Formula & Symmetry & Theory & Result \\
\hline
Al$_{4}$Ni$_{2}$IrCu & #25 & MS-B86bl & unit cell volume 100.9 Å³; number of atoms in the cell 8 \\
Mo$_{2}$W$_{2}$ScHf & #44 & LDA & unit cell volume (Z = 2) 208.5 Å³ \\
InCo$_{3}$C & #221 & r2SCAN & unit cell volume 56.00 Å³; number of formula units Z 1; volume per atom 11.20 Å³ \\
Cd$_{5}$S$_{2}$SeTe$_{2}$ & #160 & SevenNet-l3i5 (machine-learned potential) & unit cell volume (hexagonal axes) 922.3 Å³; number of formula units Z 3; volume per atom 30.74 Å³ \\
ordered In$_{0.25}$Ga$_{0.5}$Sc$_{0.25}$N & #111 & MACE-MPA-0 (machine-learned potential) & unit cell volume 107.6 Å³; number of atoms in the cell 8 \\
Hf$_{2}$S$_{2}$SeTe & #156 & PBE+D3(BJ) & unit cell volume 141.9 Å³; number of formula units Z 1; volume per atom 23.65 Å³ \\
InAu$_{2}$Ba$_{6}$ & #71 & r2SCAN & unit cell volume (36 atoms) 1536 Å³ \\
CuCdO$_{2}$ & #123 & CHGNet 0.3.0 (machine-learned potential) & unit cell volume 47.09 Å³; number of formula units Z 1 \\